First-principles data

According to r2SCAN+rVV10, C18H14F4I2N4 (space group C2/m) has a quadrupole coupling size (I) of 2228 MHz, a highest NQR line (I) of 666 MHz, a field gradient Vzz (F) of 28.4 ×10²¹ V/m² and a field gradient's asymmetry (F) of 0.15.

At the r2SCAN level, ScV6Sn6 (space group P6/mmm, #191) shows a quadrupole coupling size (V) of 8.14 MHz and a highest NQR line (V) of 1.59 MHz.